DFT results

formula & space group & theory & vib. free energy (50 K) [meV/atom] & vib. free energy (100 K) [meV/atom] & vib. free energy (200 K) [meV/atom] & vib. free energy (298 K) [meV/atom] & vib. free energy (600 K) [meV/atom] & vib. free energy (1000 K) [meV/atom] \\
\hline
monoclinic Ge2TeS2 & Cc, No. 9 & r²SCAN+rVV10 & 31 & 25 & 2 & -32 & -178 & -431 \\
monoclinic Sc2VTe4 & Cm, No. 8 & r²SCAN+rVV10 & 25 & 20 & -3 & -37 & -185 & -441 \\
trigonal K2PtC2 & P-3m1, No. 164 & r²SCAN & 59 & 54 & 34 & 4 & -124 & -349 \\
K2Mn3Te4 & Ibam & r²SCAN+rVV10 & 20 & 12 & -17 & -57 & -225 & -507 \\